Calculated properties

With derived from r²SCAN and from AFQMC on cohesion (with the RPA's size correction), we obtain for BeCN₂ [P2₁/c] a volumetric cohesive energy E_coh/V from auxiliary-field QMC of 0.764 eV/Å³.